DFT results

LDA gives CGaNb2 in R3m, No. 160 a formation energy from the elements of -0.63 eV atom⁻¹.
r2SCAN gives Hf2Si deposited on diamond (111) an interfacial energy of 1.87 J m-2.
r2SCAN gives In3Ni4Y2 in Cmce, No. 64 an avg. Bader vol. (Y) of 16.0 Å^3, an avg. Bader vol. (Ni) of 16.7 Å^3 and an avg. Bader vol. (In) of 21.0 Å^3.
r2SCAN predicts that La2Pd2Ag in Cmmm has a unit-cell edge length a of 4.207 Å, a lattice parameter b of 14.97 Å, a lattice parameter c of 3.898 Å, a density ρ of 8.096 g cm⁻³, an average distance from each atom to its closest neighbor of 2.881 Å and a minimum first-shell coordination distance d_min of La of 2.992 Å.